First-principles data

Crystal & Space group & Functional & Remark & Result \\
\hline
Cu3SbSe3 & P212121 & r²SCAN+rVV10 & - & unit cell volume 586.3 Å³; number of atoms in the cell 28 \\
Al4NiYSi2 & R-3m & DFT-r2SCAN & - & unit cell volume (hexagonal axes, 24 atoms) 433.4 Å³ \\
TaRb3Te4 & I-43m & DFT-PBEsol & - & unit cell volume (Z = 2) 657.2 Å³ \\
In2CdGeAs4 & I-42m & r²SCAN+rVV10 & - & unit cell volume (Z = 2) 424.2 Å³ \\
LaInCu2O4 & P-3m1 & DFT-PBEsol & - & unit cell volume 127.1 Å³; number of formula units Z 1 \\
gadolinium aluminum garnet (GAG) & - & DFT-r2SCAN & - & unit cell volume (Z = 8) 1774 Å³; volume per atom 11.09 Å³ \\
MoYN3 & C2/c & r²SCAN+rVV10 & - & unit cell volume 574.0 Å³; number of atoms in the cell 40; volume per atom 14.35 Å³ \\
PtSi2P4 & P-3m1 & r²SCAN+rVV10 & - & unit cell volume 143.5 Å³; number of atoms in the cell 7 \\
lithium indate & R-3m & SevenNet-l3i5 (machine-learned potential) & - & unit cell volume (hexagonal axes, 12 atoms) 167.8 Å³ \\
γ′-tetrairon mononitride & Pm-3m & DFT-PBEsol & doubtful & unit cell volume 52.30 Å³; number of formula units Z 1; volume per atom 10.46 Å³ \\
In2CsAs2 & I4/mmm & DFT-PBE & - & unit cell volume 340.6 Å³; number of atoms in the cell 10 \\
TiKRbCl6 & I-4 & DFT-PBEsol & - & unit cell volume (Z = 2) 473.6 Å³ \\